Crystal  Symmetry  System  Method  Remark  Result
CaO14P4V3  P21/c, No. 14  -  r2SCAN+U shifted to the HSE06 gap  -  onset of direct absorption at 1 per μm 4.69 eV; theoretical onset above band gap 0.66 eV; onset of direct absorption at 10 per μm 5.43 eV; direct absorption at 589 nm 0.00 per μm; efficiency of an ideal solar cell 0.5 μm thick by direct absorption 0.0 %
Ag6Cu6Sb4Se12Te  I-43m, No. 217  -  r2SCAN+rVV10  -  states at Fermi level with spin-orbit coupling 0.74 per eV per atom
Rb2SSb2Se3  P1, No. 1  cesium-on-rubidium substitution (Cs_Rb) (next to 1 S and 5 Se), 1/8 substitution  PBEsol  -  substitution energy -0.03 eV
BaGeSb  P-6m2  -  r2SCAN+rVV10  -  bulk modulus 40 GPa
MoTe6W2  P-6m2, No. 187  -  r2SCAN+rVV10  without LO-TO splitting  top optical phonon 292 cm-1
Cl2ILu  C2/m, No. 12  -  r2SCAN+rVV10 shifted to the HSE06 gap  -  refractive index at 589 nm (at 38° from c) 1.87; refractive index at 589 nm (at 49° from a) 1.96; refractive index at 589 nm (along b) 1.98
CdNa2S4Sn  I-4, No. 82  -  HSE06  -  theoretical band gap 3.02 eV
CeNa2NpSe4  P2/m, No. 10  -  r2SCAN+rVV10  -  energy above hull 0.0 meV/atom; cohesive energy 4.63 eV/atom; density 5.68 g/cm³
AsBa2MgP  Cmc21, No. 36  -  r2SCAN+rVV10  -  electrons per atom (filled shells, Ba 5p) 6.0; band centre from the valence band top (filled shells, Ba 5p) -12.93 eV; electrons per atom (filled shells, As 4s) 1.8; band centre from the valence band top (filled shells, As 4s) -9.25 eV; electrons per atom (filled shells, As 4p) 5.0; band centre from the valence band top (filled shells, As 4p) -1.22 eV
Sr3CoN3  P63/m  at 300 K  r2SCAN  -  median free path (heat carriers) 45 nm; median speed (heat carriers) 2.7 km/s; median lifetime (heat carriers) 16 ps
BaSr2MgSe4  Cmcm  -  r2SCAN+rVV10 shifted to the HSE06 gap  -  refractive index at 589 nm (along a) 2.30; refractive index at 589 nm (along b) 2.30; refractive index at 589 nm (along c) 2.29
Mg2O8SrV2  I41cd, No. 110  evaluated at temperature T = 600 K  r2SCAN  -  frequency below which heat is carried in 100 nm grains (50%) 59 cm-1; frequency below which heat is carried in 100 nm grains (90%) 350 cm-1
FeRuV  P-3m1, No. 164  -  r2SCAN  -  plasma frequency 4.09 eV; rms Fermi velocity 4.01 ×10⁵ m/s; resistivity times mean free path 12.4 ×10⁻¹⁶ Ω m²; lowest plasma frequency 3.98 eV; highest plasma frequency 4.30 eV; resistivity times mean free path along best axis 11.2 ×10⁻¹⁶ Ω m²
Ti5Al3  Cmmm  -  r2SCAN  -  nearest neighbours (Al–Al) 2.77 Å; nearest neighbours (Ti–Ti) 2.80 Å
K2Ga2O2TeS  Pmm2  -  r2SCAN  -  energy of formation -1.23 eV/atom
CsErS2  R-3m, No. 166  -  r2SCAN+rVV10  without LO-TO splitting  top optical phonon 285 cm-1
Ga4Ge2Sc3(10-10) slab  P-62m, No. 189  11.9 Å thick  r2SCAN  -  density of states within about 0.2 eV of the Fermi level 0.509 states/eV per atom
Al2InSb3  Cc, No. 9  -  r2SCAN+rVV10  -  rms displacement at 298 K (In, a) 0.117 Å; rms displacement at 298 K (In, b) 0.117 Å; rms displacement at 298 K (In, c) 0.121 Å; rms displacement at 298 K (Al, a) 0.109 Å; rms displacement at 298 K (Al, b) 0.109 Å; rms displacement at 298 K (Al, c) 0.111 Å
Ir2La5Sb  I4/mcm, No. 140  -  r2SCAN  -  density 8.55 g/cm³
Li3ScSe6Y2  C2/m, No. 12  -  r2SCAN  -  field gradient Vzz (Y) 0.64 ×10²¹ V/m²; field gradient's asymmetry (Y) 0.20; field gradient Vzz (Sc) -0.26 ×10²¹ V/m²; field gradient's asymmetry (Sc) 0.54; quadrupole coupling size (Sc) 1.40 MHz; highest NQR line (Sc) 0.292 MHz
As2Ba2Mg  Cmc21, No. 36  free carriers (electrons)  r2SCAN+SOC  -  highest power factor over relaxation time (with a coefficient of at least 100 microvolt per K, 300 K) 3.6 ×10¹⁰ W/(m K² s); highest power factor over relaxation time (with a coefficient of at least 100 microvolt per K, 600 K) 12 ×10¹⁰ W/(m K² s); highest power factor over relaxation time (with a coefficient of at least 100 microvolt per K, 900 K) 28 ×10¹⁰ W/(m K² s)
Co2In2Si3  R-3m, No. 166  -  r2SCAN  -  density 6.32 g/cm³; cohesive energy 4.30 eV/atom; states at Fermi level 0.36 per eV per atom
SbAsS3  Pnma  -  r2SCAN+SOC  -  undoped conductivity over relaxation time (a, 900 K) 0.00078 ×10¹⁸ per Ω m s; undoped conductivity over relaxation time (b, 900 K) 0.0028 ×10¹⁸ per Ω m s; undoped conductivity over relaxation time (c, 900 K) 0.00062 ×10¹⁸ per Ω m s
Ca3Ti2O7(100) [Cmc21]/ZnSe(100) [F-43m] stack  -  -  r2SCAN+rVV10 with HSE06 band edges  -  valence offset (film less substrate) -1.85 eV; conduction offset (film less substrate) -0.16 eV